r2SCAN+rVV10 with HSE06 band edges predicts that the point defect F_Se in In1 Li1 Se2 (space group Pna21) (4a site at (0.08, 0.12, 0.37)) has an emission FWHM at 300 K for hole capture in charge state -1 of 0.48 eV.
r2SCAN+rVV10 gives Mn6AlGe (space group P4/mmm) an average energy of a set of vacancies of 1.54 eV.
r2SCAN + spin-orbit coupling gives mobile holes (h⁺) in Si1 Te1 (space group Cmc21) (remark: The undoped crystal's own electrons and holes change the coefficient by 10 μV/K or more up to 10¹⁸ per cm³ at 600 K and up to 10¹⁹ at 900 K, and the second set's often at heavier doping and lower temperature too. Those values, of which some even have their sign reversed, hang on the gap, and on giving electrons and holes the same relaxation time. r2SCAN usually makes a gap too narrow. HSE06 gives these bands a gap of 0.91 eV) a Seebeck coefficient at 900 K and a carrier concentration of 1e+18 cm⁻³ of -97 μV/K, a Seebeck coefficient at 900 K and a carrier concentration of 1e+19 cm⁻³ of 326 μV/K, a Seebeck coefficient at 900 K and a carrier concentration of 1e+20 cm⁻³ of 336 μV/K and a Seebeck coefficient at 900 K and a carrier concentration of 1e+21 cm⁻³ of 151 μV/K.
linear response in r2SCAN gives Mo5 Pt1 Ta6 (space group Immm) an electron-phonon interaction constant λ of 0.25.
DFT-r2SCAN gives Cu3 Ga1 In2 Se6 (001) (space group C2) (terminated by Se over CuIn, from the bulk band edges) a surface electron affinity χ of 4.8 eV.
DFT-HSE06 gives the (0001) surface of SrHf(BO3)2 (space group R-3) (ending in half a plane of Sr over BO3, from the bulk band edges) a surface ionization potential of 5.8 eV.
MACE-MPA-0 (machine-learned potential) predicts that Cd3 Hg5 S6 Se2 (space group P3m1) has a lowest ω_opt(Γ) (< 0 if imaginary) of 13.71 cm^-1.
r2SCAN+U predicts that VB2O4 (space group Pccn) has a density of 3.88 g/cm^3 and an energy relative to the most stable decomposition products of 168 meV/atom.
DFT-HSE06 predicts that Cs2 O4 Pm1 Tb1 (space group P2/m) (remark: 4f levels left out) has a computed band gap Eg of 3.9 eV.
DFT-r2SCAN predicts that Ru4 Zn1 Zr3 (space group R-3m) has a 4d-projected local density of states at the Fermi level per eV per zirconium atom of 0.24, a 4d-projected local density of states at the Fermi level per eV per ruthenium atom of 0.35 and a 3d-projected local density of states at the Fermi level per eV per zinc atom of 0.014.
DFT-r2SCAN predicts that Cl6 Cs2 Li1 Tl1 (space group Fm-3m) has a unit cell dimension a of 10.44 Å, a density of 4.026 g/cm^3, a mean nearest-neighbor separation of 2.825 Å, a min. Li–1NN distance of 2.613 Å and a maximum distance from Li to its first-shell neighbors of 2.613 Å.
r2SCAN+rVV10 predicts that AgPuTeSe (space group C2/m) has a heat of formation of -1.1 eV per atom.